Computed values

triclinic P2Cl4 (space group P-1) by rev-vdW-DF2 → lattice energy (E_latt) 66.7 kJ mol⁻¹